DFT results

[r2SCAN] Mg5Si2O8F2 (P21/c), (001) surface, ending in O over MgO: calculated surface gap = 3.62 eV